crystal, symmetry, functional, result
Pd7Se2, P2_1/c, r2SCAN+rVV10, volume of the unit cell (Z = 2) 280.3 Å³
Al4RuMo, Cmmm, DFT-PBEsol, conventional cell volume (12 atoms) 172.9 Å³; volume per atom 14.41 Å³
AgCuS, Pnma, PET-OMAD-S (machine-learned potential), unit cell volume (Z = 4) 202.1 Å³; volume per atom 16.84 Å³
Zr4C3N, Pm-3m, DFT (LDA), cell volume V (Z = 1) 98.18 Å³
Ti2CuLa4O11, P4/mmm, DFT-HSE06, unit cell volume (18 atoms) 243.5 Å³
ThAuTe, P4/nmm, r2SCAN+rVV10, unit-cell volume (Z = 2) 163.5 Å³; volume per atom 27.25 Å³
NbSrO3, P-1, DFT-r2SCAN, volume of the unit cell 143.1 Å³; number of formula units Z 2; volume per atom 14.31 Å³
BiRu2Y5, I4/mcm, DFT-r2SCAN, unit cell volume (Z = 4) 825.9 Å³; volume per atom 25.81 Å³
Al5Ag, P4/mmm, DFT (LDA), unit cell volume 95.16 Å³; number of atoms in the cell 6
Hf3SrBa2O9, Cmmm, DFT-PBEsol, conventional cell volume (30 atoms) 422.4 Å³
Al2La2Ge, Cmcm, DFT-r2SCAN, volume of the conventional unit cell 516.8 Å³; number of formula units Z 4; volume per atom 25.84 Å³
LiNi2IO6, R3, DFT-PBEsol, "volume of the conventional unit cell (hexagonal axes, 30 atoms) 308.7 Å³"